Calculated properties

CaCuBi (#194) / r²SCAN+rVV10 / elastic constant (C11) 133 GPa / elastic constant (C12) 49.6 GPa / elastic constant (C13) 23.5 GPa / elastic constant (C33) 61.5 GPa / elastic constant (C44) 28.8 GPa
BiInSe3 (#36) / r²SCAN+rVV10 (remark: elastically unstable) / elastic constant (C44) -7.9 GPa / elastic constant (C55) 23.8 GPa / elastic constant (C66) 14.1 GPa
Sr3MgPtO6 (R-3c) / DFT (r2SCAN) / elastic constant (C11) 207 GPa / elastic constant (C12) 78.0 GPa / elastic constant (C13) 62.7 GPa / elastic constant (C33) 254 GPa / elastic constant (C44) 61.3 GPa / elastic constant (C14) 7.6 GPa
Nb4B3C2 (#63) / DFT (r2SCAN) / elastic constant (C44) 186 GPa / elastic constant (C55) 269 GPa / elastic constant (C66) 195 GPa
PbBi2Nb2O9 (Cmc21) / DFT (r2SCAN) / elastic constant (C11) 110 GPa / elastic constant (C12) 54.1 GPa / elastic constant (C13) 31.1 GPa / elastic constant (C22) 178 GPa / elastic constant (C23) 12.0 GPa / elastic constant (C33) 126 GPa
NbV3Te8 (Cm) / r²SCAN+rVV10 / elastic constant (C11) 74.4 GPa / elastic constant (C12) 31.5 GPa / elastic constant (C13) 14.8 GPa / elastic constant (C22) 71.0 GPa / elastic constant (C23) 11.5 GPa / elastic constant (C33) 36.0 GPa
MgAg4Al2 (R-3m) / DFT (r2SCAN) / elastic constant (C11) 156 GPa / elastic constant (C12) 66.4 GPa / elastic constant (C13) 55.8 GPa / elastic constant (C33) 73.7 GPa / elastic constant (C44) 17.5 GPa / elastic constant (C14) 6.1 GPa
LaAlF6 (Fm-3m) / DFT (r2SCAN) / elastic constant (C11) 215 GPa / elastic constant (C12) 23.0 GPa / elastic constant (C44) 12.5 GPa
SrLa3Cu4O10 (#6) / DFT (r2SCAN) / elastic constant (C11) 169 GPa / elastic constant (C12) 97.4 GPa / elastic constant (C13) 99.4 GPa / elastic constant (C22) 289 GPa / elastic constant (C23) 87.5 GPa / elastic constant (C33) 202 GPa
La2MoCrC3 (#8) / DFT (r2SCAN) / elastic constant (C46) -5.9 GPa
Mg4Pd2Au3 (C2/m) / DFT (r2SCAN) / elastic constant (C11) 148 GPa / elastic constant (C12) 96.0 GPa / elastic constant (C13) 70.9 GPa / elastic constant (C22) 142 GPa / elastic constant (C23) 84.6 GPa / elastic constant (C33) 162 GPa
C12H8FeN2 (#11) / r²SCAN+rVV10 / elastic constant (C46) 4.4 GPa
Dy2ReC2 (#62) / DFT (r2SCAN) / elastic constant (C11) 251 GPa / elastic constant (C12) 58.6 GPa / elastic constant (C13) 83.2 GPa / elastic constant (C22) 297 GPa / elastic constant (C23) 66.8 GPa / elastic constant (C33) 227 GPa
Fe3Si (#221) / DFT (r2SCAN) / elastic constant (C11) 219 GPa / elastic constant (C12) 145 GPa / elastic constant (C44) 131 GPa
C17H14CuN3S (#2) / r²SCAN+rVV10 / elastic constant (C24) 2.8 GPa / elastic constant (C25) -0.5 GPa / elastic constant (C26) 1.4 GPa / elastic constant (C34) -0.3 GPa / elastic constant (C35) -3.3 GPa / elastic constant (C36) 0.7 GPa
Sc4Te4Se (#12) / r²SCAN+rVV10 / elastic constant (C46) -6.5 GPa
fairfieldite (Ca2Mn(PO4)2·2H2O) / r²SCAN+U / elastic constant (C11) 163 GPa / elastic constant (C12) 63.9 GPa / elastic constant (C13) 45.5 GPa / elastic constant (C22) 134 GPa / elastic constant (C23) 49.4 GPa / elastic constant (C33) 151 GPa
Mg4In3Bi (#51) / DFT (r2SCAN) / elastic constant (C44) 7.1 GPa / elastic constant (C55) 9.2 GPa / elastic constant (C66) 8.0 GPa
C12H22CoN4O6 (#2) / r²SCAN+rVV10 / elastic constant (C45) -3.1 GPa / elastic constant (C46) -2.1 GPa / elastic constant (C56) 0.5 GPa
C16H12MnN8 (#15) / r²SCAN+rVV10 / elastic constant (C11) 26.7 GPa / elastic constant (C12) 13.9 GPa / elastic constant (C13) 21.1 GPa / elastic constant (C22) 21.2 GPa / elastic constant (C23) 10.3 GPa / elastic constant (C33) 20.8 GPa
La4Pd3Al (#25) / DFT (r2SCAN) / elastic constant (C11) 76.9 GPa / elastic constant (C12) 49.5 GPa / elastic constant (C13) 49.0 GPa / elastic constant (C22) 81.0 GPa / elastic constant (C23) 53.2 GPa / elastic constant (C33) 72.4 GPa
Ti4Sb2AsP (P-3m1) / DFT (r2SCAN) / elastic constant (C11) 182 GPa / elastic constant (C12) 72.3 GPa / elastic constant (C13) 88.0 GPa / elastic constant (C33) 190 GPa / elastic constant (C44) 112 GPa / elastic constant (C14) -3.3 GPa
RbAuBr3 (C2/m) / r²SCAN+rVV10 / elastic constant (C44) 7.4 GPa / elastic constant (C55) 11.3 GPa / elastic constant (C66) 6.5 GPa / elastic constant (C15) 2.6 GPa / elastic constant (C25) -7.1 GPa / elastic constant (C35) 0.0 GPa
Hf3PdZn2 (#99) / DFT (r2SCAN) / elastic constant (C11) 182 GPa / elastic constant (C12) 102 GPa / elastic constant (C13) 111 GPa / elastic constant (C33) 171 GPa / elastic constant (C44) 85.1 GPa / elastic constant (C66) 86.0 GPa